First-principles data

[hybrid DFT (HSE06)] Mn2ZrSe4 (P-1) (remark: another spin order may be lower): total magnetic moment per formula unit = 10.00 μB
[r2SCAN+U] lanthanum iron garnet (La3Fe5O12): total magnetic moment per formula unit = 5.0 μB
[DFT (r2SCAN)] Lu15Co16Ni17 (F-43m): total magnetic moment per formula unit = 22.01 μB
[DFT (r2SCAN)] Ni9Si2As (P-3m1, no. 164): total magnetic moment per formula unit = 0.00 μB
[DFT (PBE)] Fe3Si (Pm-3m): total magnetic moment per formula unit = 6.24 μB
[DFT (PBEsol)] Mg5HfAl2B4 (P-6m2, no. 187): total magnetic moment per formula unit = 0.00 μB
[DFT (r2SCAN)] Cs2MnBr5 (P4/mmm, no. 123): total magnetic moment per formula unit = 0.00 μB
[WC] Rb2VPAs (Immm, no. 71) (remark: another spin order may be lower): total magnetic moment per formula unit = 2.02 μB
[OFR2] Co2Pt2CuAl (P4mm, no. 99) (remark: another spin order may be lower): total magnetic moment per formula unit = 3.26 μB
[DFT (r2SCAN)] Hf2FeCo3Si4 (P-4m2, no. 115): total magnetic moment per formula unit = 0.00 μB
[DFT (r2SCAN)] BiSc6O12 (R-3, no. 148): total magnetic moment per formula unit = 1.00 μB
[r2SCAN-L] Fe2Pd12ZnHg (I4/mmm, no. 139) (remark: another spin order may be lower): total magnetic moment per formula unit = 8.90 μB
[r2SCAN+rVV10] CaSbBr (P4/nmm, no. 129): total magnetic moment per formula unit = 0.00 μB
[DFT (PBE)] Mn2Pt3Ni3 (Pmmm, no. 47): total magnetic moment per formula unit = 9.18 μB
[r2SCAN+rVV10] HgCd4S5 (R3m, no. 160): total magnetic moment per formula unit = 0.00 μB
[r2SCAN+rVV10] MnP-type RhSi: total magnetic moment per formula unit = 0.00 μB
[DFT (r2SCAN)] MgHfTaN3 (P-6m2): total magnetic moment per formula unit = 0.00 μB
[DFT (r2SCAN)] GdY2Mg3Ru2Pt (Amm2, no. 38): total magnetic moment per formula unit = 0.00 μB
[DFT (r2SCAN)] Hg2MoO4 (Cmcm): total magnetic moment per formula unit = 0.00 μB
[DFT-LDA] tetrataenite (FeNi): total magnetic moment per formula unit = 3.14 μB
[DFT (r2SCAN)] Ca4MnO5 (R-3m): total magnetic moment per formula unit = 0.00 μB
[DFT (r2SCAN)] Ni2Be3 (I4/mmm): total magnetic moment per formula unit = 0.00 μB
[DFT (r2SCAN)] BaLa8Ir5 (I4/m): total magnetic moment per formula unit = 0.00 μB
[DFT (r2SCAN)] Cs2KOsO6 (P1) (remark: the magnetic order is undecided): total magnetic moment per formula unit = 1.0 μB
[hybrid DFT (HSE06)] SrMnWO6 (P312): total magnetic moment per formula unit = 3.00 μB
[DFT (PBE)] Ca2Pt9Be4B2 (P6/mmm, no. 191): total magnetic moment per formula unit = 0.00 μB
[rVV10] VSnSe4 (P-1, no. 2) (remark: doubtful: it relaxed to a cell whose proportions differ from the given one's by over 8%; another spin order may be lower): total magnetic moment per formula unit = 0.77 μB
[rev-vdW-DF2+SOC] Ba2ScRuO6 (Fm-3m) (remark: not the ground state): total magnetic moment per formula unit = 2.71 μB
[r2SCAN+rVV10] AgZn2AlTe4 (I-42m, no. 121): total magnetic moment per formula unit = 0.00 μB
[r2SCAN+U] Cd2FeSbO6 (R3, no. 146): total magnetic moment per formula unit = 0.00 μB
[DFT-LDA] CaRhF6 (R-3, no. 148): total magnetic moment per formula unit = 1.00 μB
[hybrid DFT (HSE06)] GaAl2GeO5N (Cm, no. 8): total magnetic moment per formula unit = 0.00 μB